Computed values

crystal	symmetry	theory	result
Rb$_{2}$KInCl$_{4}$	P2/m, #10	HSE06	calculated minimum vertical gap between the valence and conduction bands 4.28 eV; calculated energy gap including spin-orbit interaction 4.09 eV
pyrite FeS2	Pa-3	HSE06	calculated minimum vertical gap between the valence and conduction bands 2.23 eV; calculated energy gap including spin-orbit interaction 2.23 eV
RbSb$_{3}$Se$_{5}$	Pnma, #62	HSE06	calculated minimum vertical gap between the valence and conduction bands 1.20 eV; calculated energy gap including spin-orbit interaction 1.10 eV; calculated lowest direct energy gap with spin–orbit effects 1.12 eV
SrFe4O8	P-1	HSE06	calculated minimum vertical gap between the valence and conduction bands 1.86 eV
BeSnF4	P21/m	HSE06	calculated minimum vertical gap between the valence and conduction bands 5.83 eV; calculated energy gap including spin-orbit interaction 5.61 eV; calculated lowest direct energy gap with spin–orbit effects 5.80 eV
Cs$_{2}$LiYBi$_{2}$	Ibam, #72	HSE06	calculated minimum vertical gap between the valence and conduction bands 1.46 eV; calculated energy gap including spin-orbit interaction 1.21 eV; calculated lowest direct energy gap with spin–orbit effects 1.27 eV
Sn$_{2}$O(CN$_{2}$)	Pccn, #56	HSE06	calculated minimum vertical gap between the valence and conduction bands 2.13 eV; calculated energy gap including spin-orbit interaction 1.74 eV
C$_{17}$H$_{15}$NS	P2$_{1}$, #4	HSE06	calculated minimum vertical gap between the valence and conduction bands 3.40 eV; calculated energy gap including spin-orbit interaction 3.40 eV